Ni₅W₂O₁₂ (space group #148) | r2SCAN+U | cell volume (hexagonal axes): 590.5 Å³ | number of atoms in the cell: 57
BeO (space group F-43m) | PBE | cell volume: 56.12 Å³ | number of formula units Z: 4
monoclinic PbCrO₄ | revPBE+D3 (remark: D3 may have made this false) | cell volume (24 atoms): 360.5 Å³ | volume per atom: 15.02 Å³
CuPt-ordered Al₀.₅Ga₀.₅As (space group #160) | GFN1-xTB (tight binding) | cell volume (hexagonal axes, 12 atoms): 273.8 Å³
Cu₂CdSnSe₄ (space group #5) | PBEsol | cell volume (16 atoms): 385.4 Å³
GeSb₂Se₂Te₂ (space group #8) | rVV10 | cell volume (14 atoms): 418.8 Å³
Sc6AsSe5 (space group C2/m) | r2SCAN | cell volume (24 atoms): 491.5 Å³
In4SeS (space group R-3m) | r2SCAN | cell volume (hexagonal axes): 955.4 Å³ | number of formula units Z: 6 | volume per atom: 26.54 Å³
double perovskite Ba₂LuSbO₆ | PBEsol | cell volume: 578.6 Å³ | number of formula units Z: 4
AcOBr (space group P4/nmm) | r2SCAN+D4 | cell volume (Z = 2): 137.7 Å³
W₂MoS₉ (space group #65) | PET-MAD-S 1.6 (machine-learned potential) | cell volume: 654.3 Å³ | number of formula units Z: 2
SrBi₂Ta₂O₉ (space group #139) | PET-OMAD-S (machine-learned potential) | cell volume: 373.3 Å³ | number of atoms in the cell: 28
CeFeGe₂ (space group #63) | LDA | cell volume: 276.3 Å³ | number of formula units Z: 4
AgF₄ (space group #14) | PBE | cell volume (10 atoms): 165.7 Å³ | volume per atom: 16.57 Å³
In₄NAs₃ (space group #25) | r2SCAN | cell volume: 197.1 Å³ | number of atoms in the cell: 8
Sr₂SnTiO₆ (space group #123) | MACE-MPA-0 (machine-learned potential) | cell volume: 130.4 Å³ | number of formula units Z: 1
Ru₉Zn₇Sb₈ (space group #225) | r2SCAN | cell volume: 1687 Å³ | number of formula units Z: 4 | volume per atom: 17.57 Å³
CaMgNH (space group #59) | r2SCAN | cell volume: 111.6 Å³ | number of atoms in the cell: 8 | volume per atom: 13.95 Å³
CuNiGeO₄ (space group #74) | r2SCAN+U | cell volume: 286.7 Å³ | number of atoms in the cell: 28
MgZnO₂ (space group #123) | revPBE | cell volume: 40.47 Å³ | number of formula units Z: 1 | volume per atom: 10.12 Å³
Cu₂CdSnS₂Se₂ (space group #5) | PBEsol | cell volume (Z = 4): 715.3 Å³ | volume per atom: 22.35 Å³
BaMgAl₂Si (space group #44) | PET-OMAD-S (machine-learned potential) | cell volume: 230.5 Å³ | number of formula units Z: 2
Ti₂TaMoSi₄ (space group #25) | r2SCAN | cell volume: 119.6 Å³ | number of atoms in the cell: 8
NaCu₃Ge₂O₆ (space group #12) | r2SCAN | cell volume (Z = 2): 265.4 Å³